Calculated properties

F2 O2 Pd1 in P1̄, #2
functional: r2SCAN+rVV10
basal spacing of the crystal: 4.32 Å
shortest interlayer contact: 2.78 Å

palladium iridium telluride (PdIrTe₄) in P2/m, #10
functional: r2SCAN+rVV10
basal spacing of the crystal: 5.29 Å
shortest interlayer contact: 3.24 Å